{"compound": "Ta3AlC2 MAX phase", "method": "r²SCAN", "energy of formation [eV/atom]": -0.65}
{"compound": "Ga2GeBi", "space_group": "I-42d", "method": "r²SCAN+rVV10", "field gradient Vzz (Ga) [×10²¹ V/m²]": -6.29, "field gradient's asymmetry (Ga)": 0.72, "quadrupole coupling size (Ga) [MHz]": 26.0, "highest NQR line (Ga) [MHz]": 14.1, "field gradient Vzz (Ge) [×10²¹ V/m²]": -1.33, "field gradient's asymmetry (Ge)": 0.00}
{"compound": "ferroelectric LiTaO3", "space_group": "R3c", "system": "Ta on Li's site, in the growth that favours it most", "method": "r²SCAN with HSE06 band edges", "remark": "further charges may be stable", "formation energy with Fermi level in mid gap [eV]": -4.52}
{"compound": "SrCa2Te3", "space_group": "Immm", "system": "N-on-Te substitution (N_Te), Wyckoff 4j, x = 0.5, y = 0, z = 0.17", "method": "r²SCAN+rVV10 with HSE06 band edges", "transition level above valence band (0/-1) [eV]": 0.54, "transition level below conduction band (0/-1) [eV]": 1.78}
{"compound": "Sr2IrSi3", "space_group": "Fmmm", "method": "r²SCAN", "energy of formation [eV/atom]": -0.65}
{"compound": "Ta4Rh5", "system": "(100) film, about 8 Å thick ({110} on the underlying cubic axes)", "method": "HSE06", "work function [eV]": 4.13}
{"compound": "BaCoO2", "space_group": "Cmme", "system": "(010) plane strained biaxially by +0.75%", "method": "PBEsol+DMFT", "largest lasting moment of a d shell in the paramagnet [μB]": 2.865, "largest instantaneous moment of a d shell [μB]": 2.893}
{"compound": "Eu2TeI2", "space_group": "R-3m", "system": "151Eu Mössbauer spectroscopy", "method": "r²SCAN+rVV10", "isomer shift against EuF3 (Eu) [mm/s]": -12.7, "quadrupole coupling (Eu) [mm/s]": 0.64, "field gradient Vzz (Eu) [×10²¹ V/m²]": 0.51, "field gradient's asymmetry (Eu)": 0.00}
{"compound": "C10H9Cl4N3Pt", "space_group": "P21/m", "method": "r²SCAN+rVV10", "cohesive energy with spin-orbit coupling [eV/atom]": 4.77}
{"compound": "Y8PtP3Se4", "space_group": "R-3m", "method": "r²SCAN", "reflectance (450 nm) [%]": 29, "reflectance (550 nm) [%]": 23, "reflectance (633 nm) [%]": 18, "reflectance (650 nm) [%]": 18}
{"compound": "CBrN", "space_group": "Pmmn", "method": "r²SCAN+D3(BJ)", "volume [Å³/atom]": 21.8}
{"compound": "tetragonal Ti3Ge(110)/monoclinic Ta6S(001) junction", "method": "r²SCAN+rVV10", "work of separation [J/m²]": 4.58, "shortest distance across [Å]": 2.53, "contact potential [eV]": 0.00351}
{"compound": "Y6Al3O", "space_group": "Cmc21", "method": "r²SCAN", "field gradient Vzz (O) [×10²¹ V/m²]": -1.01, "field gradient's asymmetry (O)": 0.39, "quadrupole coupling size (O) [MHz]": 0.626, "highest NQR line (O) [MHz]": 0.183}
{"compound": "W2Rh5Pt5", "space_group": "C2/m", "method": "r²SCAN", "states at the Fermi level per eV per atom of its element (W 5d)": 0.49, "states at the Fermi level per eV per atom of its element (Rh 4d)": 0.98, "states at the Fermi level per eV per atom of its element (Pt 5d)": 0.57}
{"compound": "(C6H10N2)(ClO4)2", "space_group": "P-1", "method": "r²SCAN+rVV10", "electrons per atom (filled shells, C 2p)": 2.8, "band centre from the valence band top (filled shells, C 2p) [eV]": -4.01, "electrons per atom (filled shells, H 1s)": 0.5, "band centre from the valence band top (filled shells, H 1s) [eV]": -6.33, "electrons per atom (filled shells, O 2p)": 4.7, "band centre from the valence band top (filled shells, O 2p) [eV]": -2.95}
{"compound": "Mg2Al2S5", "space_group": "P-3m1", "system": "antisite S on the Al sublattice (S_Al), defect formation energy minimized over growth conditions", "method": "r²SCAN+rVV10 with HSE06 band edges", "formation energy with Fermi level at valence band top (charge 0) [eV]": 1.40, "formation energy with Fermi level at valence band top (charge -1) [eV]": 2.47, "formation energy with Fermi level at valence band top (charge -2) [eV]": 4.44, "formation energy with Fermi level at valence band top (charge -3) [eV]": 6.47}
{"compound": "Mg2VO4", "space_group": "Fd-3m", "system": "As-on-O substitution (As_O), 1 out of 16", "method": "PBEsol+U", "density of states within about 0.4 eV of the Fermi level [states/eV per atom]": 0.046, "spin polarisation near the Fermi level [%]": 29.51, "net spin moment of the cell [μB]": 3, "largest spin moment on one atom [μB]": 1.008}
{"compound": "PdGa", "space_group": "P213", "method": "r²SCAN", "unscreened plasma energy of free electrons [eV]": 4.71, "lowest plasmon [eV]": 13.76, "sunlight absorbed by an opaque piece [%]": 42, "daylight through a 10 nm film [%]": 17, "mean interband ε2 from 800 to 2500 nm": 30}
{"compound": "MnSnTeO6", "space_group": "P321", "method": "HSE06", "theoretical band gap [eV]": 2.05}
{"compound": "SrRhBi2", "space_group": "Immm", "method": "r²SCAN+rVV10", "volume [Å³/atom]": 27.1}
{"compound": "(001) LaMg4Rh surface", "space_group": "Pmma", "system": "La termination above La and, on the other side, 2 Mg termination above Rh", "method": "r²SCAN", "mean surface energy [J/m²]": 1.02, "mean tensile surface stress averaged over directions [N/m]": 0.8}
{"compound": "Na5P3O10·6H2O", "space_group": "P-1", "method": "r²SCAN", "density [g/cm³]": 2.12, "energy above competing phases [meV/atom]": 11, "cohesive energy [eV/atom]": 4.21, "lab value": "density 2.1 g/cm³ (triclinic, single crystal)"}
{"compound": "Zn2P2S6", "space_group": "P-1", "method": "r²SCAN+rVV10", "elastic constant (C44) [GPa]": 3.2, "elastic constant (C55) [GPa]": 9.5, "elastic constant (C66) [GPa]": 36.6, "elastic constant (C14) [GPa]": 1.3, "elastic constant (C15) [GPa]": 3.1, "elastic constant (C16) [GPa]": 1.2}
{"compound": "SrCaPt2Zn2", "space_group": "P-3m1", "method": "r²SCAN", "states at the Fermi level [per eV per atom]": 0.35}